DFT results

formula & symmetry & method & result \\
\hline
YSc$_2$GeC & P4/mmm, No. 123 & r2SCAN & volume of the conventional unit cell 95.45 Å³; number of atoms in the cell 5 \\
PtAg$_8$ & I4/mmm, No. 139 & HSE06 & volume of the conventional unit cell 311.5 Å³; number of formula units Z 2 \\
CeGa4 & Imma & r2SCAN & volume of the conventional unit cell 394.6 Å³; number of atoms in the cell 20; volume per atom 19.73 Å³ \\
BSi$_2$As & I$\bar{4}$2d, No. 122 & SOGGA & volume of the conventional unit cell (Z = 4) 256.2 Å³; volume per atom 16.01 Å³ \\
AgCrSe$_2$ & R3m, No. 160 & PET-OMat-S (machine-learned potential) & volume of the conventional unit cell (hexagonal axes) 258.9 Å³; number of atoms in the cell 12; volume per atom 21.57 Å³ \\
YScAl6 & P-6m2 & r2SCAN+SOC & volume of the conventional unit cell (Z = 1) 147.8 Å³ \\
ordered AlP$_{0.5}$Sb$_{0.5}$ & R$\bar{3}$m, No. 166 & BEEF-vdW & volume of the conventional unit cell (hexagonal axes) 238.7 Å³; number of atoms in the cell 12 \\
ordered InGa$_{0.5}$Al$_{0.5}$O$_3$ & P$\bar{6}$m2, No. 187 & PBEsol+D3 & volume of the conventional unit cell 113.1 Å³; number of atoms in the cell 10 \\